Simulation summary

compound, functional, interface spacing [Å]
Ta (110) deposited on KBr (110) (rock salt structure), r²SCAN+rVV10, 2.64